DFT results

We ran hybrid DFT (HSE06) on silver gold sulfide (Ag3Au5S4) [P-1] and found that its calculated Eg^dir is 2.28 eV.
When YOCl [R-3m] is calculated with r2SCAN+D4, the calculated Eg^dir is 5.21 eV.
We ran r2SCAN+U+rVV10 on MnTi2Br8 [C2/m] and found that its calculated Eg^dir is 1.83 eV.
When intermetallic Cs3AuSn4 [Pmmn] is calculated with hybrid DFT (HSE06), the calculated Eg^dir is 1.23 eV.
We ran r2SCAN+rVV10 on Bi2Th3O7Se2 [P-3m1] and found that its calculated Eg^dir is 1.48 eV.
When GeAsTe4I3 [P3m1] is calculated with hybrid DFT (HSE06), the calculated Eg^dir is 1.18 eV.
When MnSiN2 [Pna21] is calculated with hybrid DFT (HSE06), the calculated Eg^dir is 4.35 eV.
We ran hybrid DFT (HSE06) on iron zirconium selenide (FeZrSe) [F-43m] and found that its calculated Eg^dir is 1.85 eV.